Simulation summary

Within MACE-MPA-0 (machine-learned potential), hexagonal titanium mononitride (space group P6$_{3}$/mmc) (started as NiAs type) is found to have an energy relative to the rock-salt phase of 253.3 meV per atom.